DFT results

Within WC, Mg<sub>2</sub>Zn<sub>2</sub>STe<sub>3</sub> in R3m is found to have a volume of the unit cell (hexagonal axes) of 672.5 Å³, a number of formula units Z of 3 and a volume per atom of 28.02 Å³.
keatite (SiO<sub>2</sub>) was studied in r²SCAN+rVV10, where its conventional cell volume equals 471.2 Å³ and its number of formula units Z equals 12.
Within vdW-DF3-opt2, Cs<sub>2</sub>Cd<sub>3</sub>Te<sub>4</sub> in Ibam is found to have a volume of the conventional unit cell of 1359 Å³, a number of formula units Z of 4 and a volume per atom of 37.74 Å³.
CaPdRuGe<sub>2</sub> in I-4m2 was studied in HSE06, where its unit-cell volume (Z = 2) equals 180.8 Å³ and its volume per atom equals 18.08 Å³.